r2SCAN+rVV10 run on Y₈P₃Te₄S (R3̄m, no. 166) (remark: metallic, and in good metals electrons carry most of the heat) finished: bulk modulus divided by modulus of rigidity = 1.55, speed of longitudinal sound waves = 5.17 km s⁻¹, shear wave velocity = 3.05 km s⁻¹, Debye-averaged speed of sound = 3.38 km s⁻¹, Debye temperature = 342 K, κ_L,min = 0.72 W/m·K
DFT-r2SCAN run on A15 trichromium silicide finished: bulk modulus divided by modulus of rigidity = 0.92, speed of longitudinal sound waves = 7.35 km s⁻¹, shear wave velocity = 4.90 km s⁻¹, Debye-averaged speed of sound = 5.36 km s⁻¹, Debye temperature = 707 K, κ_L,min = 1.9 W/m·K [experiment: Cr3Si (Pm-3n): Debye temperature 439 K (film, Bloch-Grüneisen fit with parallel resistor, resistivity fit)]
DFT-r2SCAN run on Co-Ir compound Co₄Ir (I4/m, no. 87) (remark: metallic, and in good metals electrons carry most of the heat) finished: bulk modulus divided by modulus of rigidity = 2.14, speed of longitudinal sound waves = 5.42 km s⁻¹, shear wave velocity = 2.91 km s⁻¹, Debye-averaged speed of sound = 3.25 km s⁻¹, Debye temperature = 425 K, κ_L,min = 1.2 W/m·K
DFT-r2SCAN run on neodymium orthoantimonate (P2₁/c, no. 14) finished: bulk modulus divided by modulus of rigidity = 4.14, speed of longitudinal sound waves = 5.50 km s⁻¹, shear wave velocity = 2.35 km s⁻¹, Debye-averaged speed of sound = 2.66 km s⁻¹, Debye temperature = 334 K, κ_L,min = 1.0 W/m·K
DFT-r2SCAN run on SrNi₄Sb₁₂ (strontium nickel antimonide) (Im3̄, no. 204) (remark: metallic, and in good metals electrons carry most of the heat) finished: bulk modulus divided by modulus of rigidity = 2.47, speed of longitudinal sound waves = 4.02 km s⁻¹, shear wave velocity = 2.06 km s⁻¹, Debye-averaged speed of sound = 2.31 km s⁻¹, Debye temperature = 240 K, κ_L,min = 0.55 W/m·K
DFT-r2SCAN run on Hf-Zn-Ga compound HfZn₂Ga₅ (C2/m, no. 12) (remark: metallic, and in good metals electrons carry most of the heat) finished: bulk modulus divided by modulus of rigidity = 2.38, speed of longitudinal sound waves = 3.94 km s⁻¹, shear wave velocity = 2.05 km s⁻¹, Debye-averaged speed of sound = 2.29 km s⁻¹, Debye temperature = 267 K, κ_L,min = 0.68 W/m·K
DFT-r2SCAN run on Ba-Ca compound Ba₈Ca₃ (C2/m, no. 12) (remark: metallic, and in good metals electrons carry most of the heat) finished: bulk modulus divided by modulus of rigidity = 1.64, speed of longitudinal sound waves = 2.35 km s⁻¹, shear wave velocity = 1.36 km s⁻¹, Debye-averaged speed of sound = 1.51 km s⁻¹, Debye temperature = 116 K, κ_L,min = 0.19 W/m·K
DFT-r2SCAN run on Ag-Au compound Ag₄Au₅ (I4/mmm, no. 139) (remark: metallic, and in good metals electrons carry most of the heat) finished: bulk modulus divided by modulus of rigidity = 5.13, speed of longitudinal sound waves = 3.31 km s⁻¹, shear wave velocity = 1.30 km s⁻¹, Debye-averaged speed of sound = 1.47 km s⁻¹, Debye temperature = 170 K, κ_L,min = 0.49 W/m·K
DFT-r2SCAN run on La4SnSi3 (Cm) finished: bulk modulus divided by modulus of rigidity = 1.54, speed of longitudinal sound waves = 4.58 km s⁻¹, shear wave velocity = 2.70 km s⁻¹, Debye-averaged speed of sound = 2.99 km s⁻¹, Debye temperature = 295 K, κ_L,min = 0.61 W/m·K
DFT-r2SCAN run on Li₃DySb₂ (lithium dysprosium antimonide) (P3̄m1, no. 164) finished: bulk modulus divided by modulus of rigidity = 1.27, speed of longitudinal sound waves = 4.17 km s⁻¹, shear wave velocity = 2.58 km s⁻¹, Debye-averaged speed of sound = 2.85 km s⁻¹, Debye temperature = 306 K, κ_L,min = 0.68 W/m·K
r2SCAN+rVV10 run on SrP₄ (strontium phosphide) (P2₁/c, no. 14) finished: bulk modulus divided by modulus of rigidity = 2.46, speed of longitudinal sound waves = 5.20 km s⁻¹, shear wave velocity = 2.67 km s⁻¹, Debye-averaged speed of sound = 2.99 km s⁻¹, Debye temperature = 304 K, κ_L,min = 0.68 W/m·K
DFT-r2SCAN run on La-Pd-Ga-Al compound LaPdGa₂Al (I4̄m2, no. 119) (remark: metallic, and in good metals electrons carry most of the heat) finished: bulk modulus divided by modulus of rigidity = 2.33, speed of longitudinal sound waves = 4.63 km s⁻¹, shear wave velocity = 2.42 km s⁻¹, Debye-averaged speed of sound = 2.71 km s⁻¹, Debye temperature = 299 K, κ_L,min = 0.72 W/m·K